At the HSEsol level, K<sub>2</sub>ZnSb<sub>2</sub>Te<sub>5</sub> (space group P2<sub>1</sub>/m) (remark: the crystal is unstable) shows an energy released on O<sub>2</sub> uptake of 4.46 eV per molecule.